Calculated properties

Crystal, Symmetry, Functional, ω_p [eV], rms band velocity at the Fermi level [×10⁵ m/s], ρ·λ [×10⁻¹⁶ Ω m²], "ω_p,min [eV]", Largest intraband plasma frequency [eV], Figure of merit ρλ along the optimal transport axis [×10⁻¹⁶ Ω m²]
AgVS₂, P6₃/mmc, r2SCAN meta-GGA, 0.35, 1.78, 904, 0.33, 0.38, 831
Zr₃Zn₂, P4/mmm, r2SCAN meta-GGA, 2.73, 3.18, 22.8, 1.26, 3.22, 16.8